Q: What does HSE06 hybrid DFT give for CdInSbSe in R3m, No. 160?
A: The computed E<sub>gap</sub> is 0.44 eV.

Q: What does HSE06 hybrid DFT give for Sr<sub>4</sub>CoFeO<sub>8</sub> in Cmmm, No. 65?
A: The computed E<sub>gap</sub> is 1.30 eV.

Q: What does HSE06 hybrid DFT give for LaY4Ag in P4/mmm?
A: The computed E<sub>gap</sub> is 0.00 eV.

Q: What does r2SCAN meta-GGA give for YAgSi<sub>2</sub> in Cmcm, No. 63?
A: The computed E<sub>gap</sub> is 0.00 eV.